First-principles data

We ran PBE on NbMnGe4 in C2/m, monoclinic (remark: another spin order may be lower) and found that its magnetic moment is 1.52 μB per formula unit.
We ran PBE on Rb2Se3 in Cmc21 and found that its magnetic moment is 0.00 μB/formula unit.
When NdAlH6 in R-3m is calculated with LDA (remark: not the ground state), the total magnetic moment is 3.00 μB/formula unit.
We ran r2SCAN on ScMnPt2 in I4/mmm, tetragonal and found that its total magnetic moment is 4.61 μB/formula unit.
When CrB-type SrSi in Cmcm is calculated with r2SCAN, the magnetic moment is 0.00 μB per formula unit.
When Ga15BAs12P4 in R3m, rhombohedral is calculated with r²SCANh, the net magnetic moment is 0.00 μB per formula unit.
We ran optB86b-vdW on ScMnNiRh in Pmmm, orthorhombic (remark: another spin order may be lower) and found that its total spin moment per formula unit is 4.45 μB.
We ran r²SCAN+rVV10 on Cu5As in Cmmm, orthorhombic and found that its magnetic moment is 0.00 μB/formula unit.
When CaYCuO3 in P2_1/c, monoclinic is calculated with r2SCAN, the total spin moment is 0.00 μB per formula unit.
When NiSn2F6 in P-3 is calculated with r²SCAN+U+rVV10, the total spin moment is 0.00 μB per formula unit.
We ran r2SCAN on Na6Ag7 in R-3m and found that its magnetic moment per formula unit is 0.00 μB.
We ran r2SCAN on MgBeSi in F-43m, cubic and found that its total magnetic moment per formula unit is 0.00 μB.
When Mg2W3Si4 in P21/c is calculated with r2SCAN, the total magnetic moment is 0.00 μB per formula unit.
When thortveitite-type Mn2P2O7 in C2/m is calculated with r2SCAN (remark: in its own antiferromagnetic order), the net moment per formula unit is 0.00 μB.
We ran rev-vdW-DF2 on ZrS3 in P21/m and found that its total magnetic moment per formula unit is 0.00 μB.
When ThAgAu2 in P6_3/mmc, hexagonal is calculated with r2SCAN, the total spin moment is 0.00 μB per formula unit.